formula; space group; theory; bulk modulus B_0 [GPa]
Ca3Ni4Si2; C2/m; r2SCAN meta-GGA; 79
NaGdTi2O6; Pmn21; r2SCAN+U; 174